Calculated properties

We ran r2SCAN meta-GGA on Li3YO3 (Pm-3m) and found that its magnetic moment is 0.00 μB/atom.